Simulation summary

* tetragonal AlLaBr6 (P4_122): r²SCAN+U, at the ground state's structure Ce(III) 5d level depth below E_C (est.) 0.83 eV